DFT results

r2SCAN+rVV10 predicts that hexagonal C3H3Br2Cu2N3 (No. 186) has an energy above the convex hull of 186 meV per atom, a cohesive energy Ec of 4.39 eV/atom and a ρ of 3.39 g/cm3.
r2SCAN+rVV10 predicts that tetragonal Cd4BeTe5 (No. 82) (calculated at 300 K) has a lattice thermal conductivity along the a axis of 3.8 W/(m K), a lattice contribution to the b-axis thermal conductivity of 3.8 W/(m K) and a lattice thermal conductivity along [001] of 3.2 W/(m K).
SCAN+rVV10 predicts that V4C3 (Cmmm) has a formation energy from the elements of -0.60 eV/atom.
r2SCAN predicts that tetragonal YbFe4Al8 (No. 139) has a Js of 0.46 T and an electron spin polarisation at εF of -46 %.
r2SCAN with HSE06 band edges gives Sn incorporated on the In sublattice (Sn_In) in orthorhombic ZnInAlO4 (No. 63) a (0/+) thermodynamic transition level above the valence band edge of 3.30 eV and a (0/+) thermodynamic transition level below the conduction band edge of 0.03 eV.
r2SCAN+U predicts that BaNi(SeO3)2 (C2/c) has a V/N of 16.1 Å³ per atom.
r2SCAN+rVV10 gives orthorhombic Ni2SbP (No. 19) a ρ of 7.53 g/cm3, an energy relative to competing phases of 126 meV per atom, a cohesive energy Ec of 4.32 eV/atom and a total density of states (TDOS) at EF of 0.35 per eV per atom.
PBEsol predicts that BaCa2Sb2 (P-3m1) has a directional harmonic mean hole mass ⟨1/mh*⟩⁻¹ of 0.492 m_e, an arithmetic mean of the Voigt and Reuss shear moduli of 17.44 GPa, a Young's modulus E in the Hill approximation of 44.28 GPa, an elastic constant C11 of 56.02 GPa and an elastic constant C12 of 25.76 GPa.
r2SCAN gives monoclinic Mg3HgAs16 (No. 5) (temperature: 300) a c-axis phonon thermal conductivity κph at T = 300 K (Boltzmann transport equation, r²SCAN meta-GGA) of 0.56 W/(m K).
r2SCAN gives tetragonal Ba2YCu3O6 (No. 123) (calculated at 600 K) a phonon frequency at 50% of cumulative κ_lat (grain size 100 nm) of 91 cm-1 and a phonon frequency at 90% of cumulative κ_lat (grain size 100 nm) of 344 cm-1.
HSE06 gives monoclinic RbCdIrBr4Cl2 (No. 5) a V/N of 33.5 Å³ per atom.
r2SCAN predicts that rhombohedral ScNbNi2Sn2 (No. 160) has a constant-volume specific heat (Cv, 298 K) of 0.283 J g⁻¹ K⁻¹.